Gd2PdAuSe5 (P21/m) by r2SCAN+rVV10 -> volume of the conventional unit cell (Z = 8) 1618 Å³, volume per atom 22.47 Å³
AgInSn (#166) by GGA-PBEsol -> volume of the conventional unit cell (hexagonal axes, 18 atoms) 429.5 Å³
CaHf₂N₃ (#71) by r²SCAN -> volume of the conventional unit cell 147.6 Å³, number of atoms in the cell 12
AuNiPt₈ (#83) by HSE (remark: doubtful) -> volume of the conventional unit cell 152.1 Å³, number of atoms in the cell 10, volume per atom 15.21 Å³
AgAsMoO₆ (#62) by r²SCAN -> volume of the conventional unit cell 473.4 Å³, number of formula units Z 4
Cs2PuO2Br4 (C2/m) by r2SCAN+rVV10 -> volume of the conventional unit cell 574.9 Å³, number of formula units Z 2, volume per atom 31.94 Å³
Nb₂TaTe₅ (#62) by r2SCAN+rVV10 -> volume of the conventional unit cell (32 atoms) 830.1 Å³
C₄H₄I₂ (#2) by r2SCAN+rVV10 -> volume of the conventional unit cell (Z = 2) 324.4 Å³
KNa₂O₄Sb (#121) by SevenNet-0+D3(BJ) (machine-learned potential) -> volume of the conventional unit cell (16 atoms) 261.9 Å³
ZnCd2HgSe4 (Cm) by Stillinger-Weber (force field) -> volume of the conventional unit cell 423.8 Å³, number of atoms in the cell 16
AuCuZr (#107) by SevenNet-0 (machine-learned potential) -> volume of the conventional unit cell 104.0 Å³, number of atoms in the cell 6
tetragonal Ge₃Ru₂ by r²SCAN -> volume of the conventional unit cell 305.2 Å³, number of atoms in the cell 20
Hf₃NZr₆ (#36) by r²SCAN -> volume of the conventional unit cell 846.8 Å³, number of formula units Z 4, volume per atom 21.17 Å³
AlCoCu (#6) by SevenNet-l3i5 (machine-learned potential) -> volume of the conventional unit cell 145.3 Å³, number of formula units Z 4
FeNiSb (#189) by BEEF-vdW (remark: not the ground state) -> volume of the conventional unit cell (Z = 3) 139.4 Å³, volume per atom 15.49 Å³
N₂ScV (#141) by r²SCAN -> volume of the conventional unit cell (Z = 4) 161.6 Å³, volume per atom 10.10 Å³
BaNi₂SbSn (#129) by r2SCAN+rVV10 -> volume of the conventional unit cell 215.3 Å³, number of formula units Z 2
ordered Zr₀.₂₅Ti₀.₇₅S₂ (#166) by GGA-PBEsol -> volume of the conventional unit cell (hexagonal axes, 36 atoms) 704.9 Å³
FeGe₃Ni₂ (#62) by r²SCAN -> volume of the conventional unit cell (Z = 4) 323.0 Å³
FePd6Sb (P4/mmm) by LDA -> volume of the conventional unit cell 116.7 Å³, number of atoms in the cell 8
AsBr₂Pb₄Sb (#10) by HSE -> volume of the conventional unit cell (Z = 1) 259.8 Å³
CoSi₂Y₂ (#12) by GGA-PBEsol -> volume of the conventional unit cell 364.6 Å³, number of atoms in the cell 20, volume per atom 18.23 Å³
B2 CaHg by GGA-PBEsol -> volume of the conventional unit cell 51.58 Å³, number of atoms in the cell 2
AuCoCu (#156) by GGA-PBE -> volume of the conventional unit cell 41.90 Å³, number of formula units Z 1